{"compound": "CuGePS", "space_group": "R3m", "method": "SevenNet-l3i5 (machine-learned potential)", "unit cell volume (hexagonal axes) [Å³]": 229.7, "number of atoms in the cell": 12}
{"compound": "BaSrAg2Ge6", "space_group": "Amm2", "method": "r²SCAN", "unit cell volume [Å³]": 449.8, "number of formula units Z": 2}
{"compound": "AgGaTe2", "space_group": "C2", "method": "GGA-PBEsol", "unit cell volume [Å³]": 239.5, "number of formula units Z": 2}
{"compound": "Li3RhH6", "space_group": "C2/m", "method": "PET-OMat-S (machine-learned potential)", "unit cell volume [Å³]": 159.5, "number of formula units Z": 2}
{"compound": "Na4AgPu3S8", "space_group": "R-3m", "method": "r²SCAN", "unit cell volume (hexagonal axes) [Å³]": 1094, "number of formula units Z": 3, "volume per atom [Å³]": 22.79}
{"compound": "LuO2", "space_group": "P-1", "method": "r2SCAN+rVV10+SOC", "unit cell volume (9 atoms) [Å³]": 110.6}
{"compound": "SrMg5In2", "space_group": "Immm", "method": "r2SCAN+D3(BJ)", "unit cell volume (Z = 2) [Å³]": 417.4}
{"compound": "In2GaAlO6", "space_group": "P-6m2", "method": "TPSS", "unit cell volume (10 atoms) [Å³]": 114.5}